{"compound": "defect chalcopyrite mercury gallium selenide(100) surface", "method": "HSE06, as a correction to r²SCAN+rVV10", "remark": "about 0.3 eV less on a face of like energy", "E_vac − E_VBM (HSE06) [eV]": 6.72, "surface EA (HSE06) [eV]": 4.95}